{"formula": "HgPb₂Te₃", "sg": "P-3m1, trigonal", "xc": "PBEsol", "lowest zone-centre optic mode frequency (negative when imaginary) [cm-1]": 39.08}
{"formula": "InF₃", "sg": "R-3c, rhombohedral", "xc": "PET-MAD-S 1.6 (machine-learned potential)", "lowest zone-centre optic mode frequency (negative when imaginary) [cm-1]": 118.5}
{"formula": "rhombohedral LaOF", "sg": "R-3m, rhombohedral", "xc": "PBEsol", "lowest zone-centre optic mode frequency (negative when imaginary) [cm-1]": 101.7, "κ_l,avg (300 K) [W/m·K]": 6.899, "κ_lat ⊥ c at 300 K [W/m·K]": 8.024, "c-axis phonon thermal conductivity κ_ph at T = 300 K [W/m·K]": 4.652, "average κ_L at 300 K (isotopically pure) [W/m·K]": 6.900}
{"formula": "Nb₃W₅", "sg": "R32, rhombohedral", "xc": "PBEsol", "lowest zone-centre optic mode frequency (negative when imaginary) [cm-1]": 106.0, "phonon-limited basal-plane resistivity at 300 K [μΩ cm]": 49.02, "phonon resistivity ρ_ph parallel to c at T = 300 K [μΩ cm]": 47.65, "λ": 0.616, "electronic MFP λ_e (T = 300 K) [nm]": 2.967}